Within HSE, Ba₂V₂O₇ in P1̄, No. 2 is found to have a high-frequency dielectric constant ε∞ of 3.27, a real part of the refractive index of 1.81, a refractive index anisotropy (Δn) of 0.049, a sub-gap reflectivity R of 0.083 and an electronic polarizability αe of 18.6 Å³ per formula unit. CsCaH₂F in P4/mmm, No. 123 was studied in r²SCAN, where its n(Cs 5p) per atom summed over filled states equals 6.0, its centre of gravity of the occupied Cs 5p states with respect to the top of the valence band equals -7.36 eV, its n(H 1s) per atom summed over filled states equals 1.6, its centre of gravity of the occupied H 1s states with respect to the top of the valence band equals -0.72 eV, its n(F 2p) per atom summed over filled states equals 5.8 and its centre of gravity of the occupied F 2p states with respect to the top of the valence band equals -3.79 eV. Sr₂Pt₄ZnSi₃ in P4̄m2, No. 115 was studied in r²SCAN, where its n(Pt 5d) per atom summed over filled states equals 9.1, its mean energy of the filled platinum 5d states measured from the Fermi level equals -3.92 eV, its n(Zn 3d) per atom summed over filled states equals 10, its mean energy of the filled zinc 3d states measured from the Fermi level equals -7.57 eV, its n(Si 3p) per atom summed over filled states equals 3.1 and its mean energy of the filled silicon 3p states measured from the Fermi level equals -3.78 eV. The (101) surface of SrRh₂F₁₁ in I4/mcm, No. 140 (F termination above F) was studied in r²SCAN, where its work function φ equals 7.86 eV. C₁₁H₁₁CdNO₅ in P1̄, No. 2 was studied in r²SCAN+rVV10, where its C11 equals 28.8 GPa, its C12 equals 13.8 GPa, its C13 equals 25.5 GPa, its C22 equals 31.2 GPa, its C23 equals 26.0 GPa and its C33 equals 54.7 GPa. Within r²SCAN+rVV10 shifted to the HSE06 gap, Tl₃Bi₂NpTe₆ in C2/m, No. 12 is found to have a long-wavelength refractive index of 3.97, a high-frequency dielectric constant ε∞ of 15.7, a refractive index at 589 nm of 5.58, a double refraction at long wavelengths of 0.062, a birefringence (λ = 589 nm) of 0.245 and a threshold energy for direct absorption of 1 per micrometer of 1.40 eV. Within r²SCAN, Sc₂HfZnN in P4/mmm, No. 123 (keeping the Sc₂TiZnN lattice) is found to have a mean NN distance of 2.299 angstrom and an average Hf-site bond length (2 nearest neighbors) of 2.068 angstrom. Within PET-OMAD-S+D3(BJ) (machine-learned potential), Ag₂Zn₂AlGaTe₆ in P1, No. 1 (remark: without LO-TO splitting) is found to have a highest-frequency Γ mode without LO–TO splitting of 338 cm^-1. Within r²SCAN, Ca₃Ir₄Ga₄ in I4̄3m, No. 217 is found to have a N(EF) with SOC of 0.43 per eV per atom. Li3V(HPO4)(PO4)(OH) in C2/m was studied in r²SCAN+U, where its formation energy relative to the convex hull equals 35 meV/atom and its theoretical density equals 2.73 g/cm³. Within r²SCAN, Ba₂RuPdGa₆ in R3̄m, No. 166 is found to have a 5d-projected local density of states at the Fermi level per eV per barium atom of 0.25, a 4d-projected local density of states at the Fermi level per eV per ruthenium atom of 1.10, a 4d-projected local density of states at the Fermi level per eV per palladium atom of 0.14, a 4s-projected local density of states at the Fermi level per eV per gallium atom of 0.030 and a 4p-projected local density of states at the Fermi level per eV per gallium atom of 0.29. AgAu₄Zn₃ in I4/mmm, No. 139 was studied in r²SCAN, where its principal EFG component Vzz at the Ag site equals -2.46 ×10²¹ V/m² and its EFG asymmetry (Ag) equals 0.00. Within r²SCAN, Rb₄PdSi₂O₇ in P1̄, No. 2 is found to have a ΔEf of -2.23 eV per atom. Ge₁₅VTe₈Se₈ in P1, No. 1 was studied in r²SCAN, where its V/N equals 25.6 Å³/atom. Ru₅Pt₇ in Cm, No. 8 was studied in r²SCAN, where its DOS(EF) equals 0.88 per eV per atom. Bi₃ScMo₂O₁₂ in C2/c, No. 15 was studied in r²SCAN, where its electron DOS effective mass equals 6.3 m0, its conduction band effective density of states Nc at room temperature equals 4e+20 cm^-3, its ΔE to next CB equals 0.00 eV, its effective mass (holes) equals 2.3 m0, its hole DOS effective mass equals 3.5 m0 and its effective valence band density of states (300 K) equals 1.7e+20 cm^-3. CsC4O2N2H3S in C2/m was studied in r²SCAN, where its electron DOS effective mass equals 7.5 m0, its conduction band effective density of states Nc at room temperature equals 5.2e+20 cm^-3, its ΔE to next CB equals 0.09 eV, its effective mass (holes) equals 3.0 m0, its hole DOS effective mass equals 3.3 m0 and its effective valence band density of states (300 K) equals 1.5e+20 cm^-3. Sm₂Cu₂In in P4/mbm, No. 127 was studied in r²SCAN, where its ε1 at 633 nm equals -1.8 and its Im(ε) at 633 nm equals 15. Within r²SCAN, the (011) surface of RbKCdSn in Pmmn is found to have a surface formation energy of 0.27 J m⁻². Aluminum replacing titanium in Sr₂TiO(PO₄)₂ in Cc, No. 9 was studied in r²SCAN with HSE06 band edges (remark: further charges may be stable), where its zero-phonon line (ZPL) for electron capture at q = 0 equals 2.97 eV, its relaxation energy E_rel (electron capture, initial charge 0) equals 1.70 eV, its mean phonon energy of the q → q − 1 electron-capture transition with q = 0 equals 64 meV, its lower limit of the Huang-Rhys parameter for electron capture at q = 0 equals 26.5 and its peak emission energy Eem for electron capture at charge 0 (if radiative) equals 1.27 eV. Within r²SCAN, ZrTi6Pb4 in R-3m is found to have an average atomic basin volume of zirconium from Bader analysis of 18.3 Å³, an average atomic basin volume of titanium from Bader analysis of 14.0 Å³ and an average atomic basin volume of lead from Bader analysis of 30.4 Å³. C11H11N3O2S in P-1 was studied in r²SCAN+rVV10, where its K/μ equals 2.90, its compressional wave velocity equals 3.43 km s⁻¹, its shear wave velocity equals 1.67 km s⁻¹, its mean acoustic wave velocity equals 1.88 km s⁻¹, its ΘD equals 263 K and its minimum lattice thermal conductivity κ_min equals 0.83 W/(m·K). Within r²SCAN, Ca2PtGe3 in Fmmm is found to have a ΔEf of -0.81 eV per atom. Within r²SCAN, Ti₂TcAl in P4/mmm, No. 123 is found to have a net magnetization of 0.00 Bohr magnetons per atom.